| Formula | Space group | Method | Result |
|---|---|---|---|
| Ag2ZnGe | F-43m, no. 216 | BLYP | unit cell volume (Z = 4) 306.3 Å³ |
| BaCa2Ga | P4/mmm | r2SCAN meta-GGA | volume of the unit cell (4 atoms) 149.6 Å³ |
| NbMoCr3C2 | Cm, no. 8 | GGA-PBEsol | volume of the unit cell 147.5 Å³; number of formula units Z 2 |
| CdPbSn2S3Se | Pm | GGA-PBEsol | cell volume 193.3 Å³; number of formula units Z 1 |
| CaCdGe | P4/nmm, no. 129 | PET-OMat-S (machine-learned potential) | volume of the conventional unit cell (6 atoms) 146.4 Å³ |
| MgZnCl4 | Pc, no. 7 | SevenNet-l3i5 (machine-learned potential) | unit-cell volume 377.5 Å³; number of formula units Z 2 |
| GdHg3 | P63/mmc, no. 194 | r2SCAN meta-GGA | unit cell volume (Z = 2) 190.6 Å³; volume per atom 23.82 Å³ |
| AlNbO4 | P21 | GGA-PBE | unit cell volume (Z = 2) 120.5 Å³ |
| GaBNAs | Amm2 | rev-vdW-DF2 | volume of the conventional unit cell 133.8 Å³; number of atoms in the cell 8 |
| lutetium(III) fluoride | P-3m1, no. 164 | PET-MAD-S 1.6 (machine-learned potential) | unit cell volume (4 atoms) 54.90 Å³ |
| ThCo2GaGe | I4mm, no. 107 | r2SCAN meta-GGA | cell volume V 170.2 Å³; number of formula units Z 2 |
| IrCu | Cmmm, no. 65 | PET-OMat-S (machine-learned potential) | unit cell volume (4 atoms) 54.79 Å³ |